Simulation summary

crystal	space group	case	functional	AMSET-calculated p-type mobility at 600 K along the axis with the second-highest mobility [cm²/(V s)]	Fröhlich scattering fraction for holes in the impurity-free crystal at 600 K [%]	hole POP scattering rate at 600 K (undoped crystal) [per ps]	hole mobility at p = 10¹⁹ cm⁻³ and 600 K (AMSET) [cm²/(V s)]	AMSET electrical conductivity at 600 K for a hole concentration of 10¹⁹ cm⁻³ [S/cm]	maximum p-type power factor along the best axis at 600 K from AMSET [μW/(cm K²)]
Se2TeY2	Immm	temperature: 600, carriers: holes, doping: 19	r²SCAN	12	97	269.7	9	14	10.0